BaBi2CaLi2 in P-3m1, no. 164 by AM05 => volume of the conventional unit cell 172.9 Å³, number of formula units Z 1, volume per atom 28.82 Å³